First-principles data

Bi3SbTe6 (R-3m, No. 166), As substituting for Te (AsTe), 6c site (0, 0, 0.21) | r2SCAN+rVV10 with HSE06 band edges | acceptor ionization energy (0/-1) 0.00 eV | (0/-1) defect level below the bottom of the conduction band 0.71 eV
MgInBr3 (Pnma, No. 62) | r2SCAN+rVV10 and r2SCAN | Fröhlich coupling constant α for electrons 4.33 | electron polaron binding energy 79 meV | hole Fröhlich coupling constant 4.77 | E_bind of the hole polaron 87 meV | average LO phonon energy 17 meV
AgPtAsS2 (Cmc2_1, No. 36) | HSE06 + spin-orbit coupling | intrinsic thermopower at 600 K -176 uV/K | intrinsic thermopower at 900 K -139 uV/K
ScCo4Zn (F-43m) | PBEsol+SOC | net magnetization 0.77 Bohr magnetons per atom